Calculated properties

tetragonal ThLaH₄ (space group I4₁/amd) / derived from the RPA on the volume (on r²SCAN's orbitals) / RPA mass density: 7.416 g/cm^3